Calculated properties

| Crystal | Space group | Method | Remark | Formation enthalpy [eV atom⁻¹] | measured |
|---|---|---|---|---|---|
| BaTiO3 | Amm2 | HSE06 | doubtful: it includes the strain energy of another functional's geometry | -3.28 | BaTiO3 (P4mm): formation enthalpy = -1659.8 kJ/mol (298 K) |
| K2NHS2O7 | P2_1/c, No. 14 | r2SCAN | - | -1.42 | - |
| BaPt2In5 | Immm, No. 71 | r2SCAN | - | -0.67 | - |
| C10H11CrNO2 | P21/m | r²SCAN+rVV10 | - | -0.14 | - |
| 3R-AgGaO2 | - | SevenNet-l3i5 (machine-learned potential) | - | -1.24 | - |
| V2S5 | C2/c, No. 15 | r²SCAN+D3(BJ) | - | -0.90 | - |
| Li2Sr2PBi | P-6m2, No. 187 | HSE06 | - | -0.97 | - |
| ZnGaSe2 | P-3m1, No. 164 | r²SCAN+rVV10 | - | -0.55 | - |
| In2HgTe2 | P2_1/m, No. 11 | SG4 | - | -0.17 | - |
| EuSb11As12Te35I | Cm, No. 8 | r²SCAN+rVV10 | - | -0.11 | - |
| Ca3Al3Sn2NbO14 | P321, No. 150 | optB88-vdW | doubtful: it includes the strain energy of another functional's geometry | -2.83 | - |
| Ba6RhS2I3 | C2/m, No. 12 | r²SCAN+rVV10 | - | -1.69 | - |
| As4S5 | P21/m | r²SCAN+rVV10 | - | -0.16 | - |
| La4Au4O11(OH) | P1 | r2SCAN | - | -1.98 | - |
| Ag10In6Ga | P-31m, No. 162 | r2SCAN | - | 0.03 | - |
| Tl2Cu2SnBr6 | C2/m, No. 12 | r²SCAN+rVV10 | - | -0.64 | - |